First-principles data

Ca2Cu3NiAs4 (P-4m2) by PBEsol+DMFT -> electronic specific heat coefficient 11.48 mJ/(mol K²)
hexagonal Ti3N (P6_322, No. 182) by PBEsol+DMFT -> electronic specific heat coefficient 4.156 mJ/(mol K²)
monoclinic SrCoNiP2 (C2, No. 5) by PBEsol+DMFT -> electronic specific heat coefficient 12.495 mJ/(mol K²)
NbS2 (R-3m), -3% uniaxial strain along [11-20] by PBEsol+DMFT -> electronic specific heat coefficient 4.767 mJ/(mol K²) [experimental value: unstrained NbS2 (2H, P63/mmc): Sommerfeld coefficient = 18 mJ/(mol K²) (approximate value)]
Fe3GaAl2 (P4/mmm) by PBEsol+DMFT -> electronic specific heat coefficient 34.896 mJ/(mol K²)
monoclinic Nb2Zr2B3 (C2/m, No. 12) by PBEsol+DMFT -> electronic specific heat coefficient 6.419 mJ/(mol K²)
AuCd-type NbPt by PBEsol+DMFT -> electronic specific heat coefficient 3.926 mJ/(mol K²)
orthorhombic NbWC2 (Imm2, No. 44) by PBEsol+DMFT -> electronic specific heat coefficient 6.192 mJ/(mol K²)